Simulation summary

When Mg3NF3 (Pm-3m) is calculated with r2SCAN, the lattice thermal conductivity in its best direction at 300 K by the Boltzmann equation in r2SCAN is 19.35 W/(m K).